First-principles data

- NaSe<sub>2</sub>Ti (R-3m), u: 3.8, j: 0.53, bands: r2scan, kelvin: 760: r²SCAN+DMFT on the frontier bands at 760 K with U = 3.8 eV and J = 0.53 eV, paramagnetic paramagnet's lasting local moment along one axis by DMFT on the frontier bands 1 μB